{"compound": "CuAuSe3S", "space_group": "P21/m", "method": "r2SCAN", "mean Cu Bader volume [Å3]": 14.0, "mean Au Bader volume [Å3]": 22.2, "mean Se Bader volume [Å3]": 24.1, "mean S Bader volume [Å3]": 21.8}
{"compound": "AgMnP2O7", "space_group": "P21/c", "method": "r2SCAN+U", "mean atomic volume [Å³/atom]": 11.9}
{"compound": "RbTiBr3", "space_group": "P-1", "method": "r2SCAN+U+rVV10", "formation enthalpy [eV per atom]": -1.71}
{"compound": "KCo2ScCl8", "space_group": "C2/m", "method": "r2SCAN+U+rVV10", "centroid of the occupied Cl 3p PDOS (E_VBM = 0) [eV]": -2.06}
{"compound": "YGaO3", "space_group": "P63/mmc", "method": "r2SCAN", "computed minimum direct band gap [eV]": 3.59}
{"compound": "NbAuGaAl", "space_group": "Pmmm", "method": "r2SCAN", "imaginary dielectric function ε_2 (interband only) at 0.5 eV": 26, "imaginary dielectric function ε_2 (interband only) at 0.75 eV": 20, "imaginary dielectric function ε_2 (interband only) at 1 eV": 15, "imaginary dielectric function ε_2 (interband only) at 1.25 eV": 14, "imaginary dielectric function ε_2 (interband only) at 1.5 eV": 14, "imaginary dielectric function ε_2 (interband only) at 2 eV": 17}
{"compound": "ordered Ga0.25Al0.75N", "space_group": "Pmn21", "system": "holes", "method": "HSE06 + spin-orbit coupling", "absolute Seebeck coefficient S(T = 300 K) at doping level N = 1e+18 cm⁻³ [μV K⁻¹]": 542, "absolute Seebeck coefficient S(T = 300 K) at doping level N = 1e+19 cm⁻³ [μV K⁻¹]": 346, "absolute Seebeck coefficient S(T = 300 K) at doping level N = 1e+20 cm⁻³ [μV K⁻¹]": 168, "absolute Seebeck coefficient S(T = 300 K) at doping level N = 1e+21 cm⁻³ [μV K⁻¹]": 88}
{"compound": "SrHI", "space_group": "P4/nmm", "method": "r2SCAN and r2SCAN+rVV10", "highest polar LO phonon frequency [1/cm]": 1001}
{"compound": "beta-hafnium molybdate", "system": "electrons", "method": "HSE06 + spin-orbit coupling", "largest ratio of power factor to scattering time at 300 K [×10¹⁰ W/(m K² s)]": 6.3, "largest ratio of power factor to scattering time at 600 K [×10¹⁰ W/(m K² s)]": 15, "largest ratio of power factor to scattering time at 900 K [×10¹⁰ W/(m K² s)]": 19}
{"compound": "SrGd2O4", "space_group": "Pnma", "method": "r2SCAN", "formation enthalpy [eV per atom]": -3.51}
{"compound": "MgZnO2", "space_group": "P3m1", "system": "N on O's site, site 1a at 0 0 0.61", "method": "HSE06", "trap level E_t − E_v (+1/0) [eV]": 0.50, "donor ionization energy (+1/0) [eV]": 3.03, "acceptor ionization energy (0/−1) [eV]": 2.00, "trap depth E_c − E_t (0/−1) [eV]": 1.54}
{"compound": "SrCuF4", "space_group": "Pnma", "method": "r2SCAN", "ρ_calc [g/cc]": 4.77, "cohesive energy E_c [eV per atom]": 4.56}